Fe$_2$MnGa [Fm$\bar{3}$m, No. 225] by r2SCAN => spin moment of iron 2.63 Bohr magnetons, spin moment of manganese 3.49 Bohr magnetons
chalcopyrite AgFeSe$_2$ by revPBE => spin moment of iron 3.19 Bohr magnetons